Computed values

Task: estimate the r2SCAN result for orthorhombic NiCoN2Cl2 (space group Amm2, no. 38) (remark: not the ground state).
Answer: M_tot 1.33 μB per formula unit

Task: estimate the r2SCAN+rVV10 result for Ti2(CN2)N2 (space group P-3m1).
Answer: M_tot 0.00 μB per formula unit